Simulation summary

## monoclinic Bi8TeSe3S2 (Pm, #6)
rev-vdW-DF2 results
volume per atom: 30.5 Å³/atom

## rhombohedral Pu2BrCl4 (R-3m, #166)
r²SCAN+U results
volume per atom: 29.7 Å³/atom

## orthorhombic aluminum fluoride oxide (Pnma, #62)
HSE06 results
volume per atom: 10.1 Å³/atom

## orthorhombic Al5PtCoTa (Pmm2, #25)
r2SCAN results
volume per atom: 14.4 Å³/atom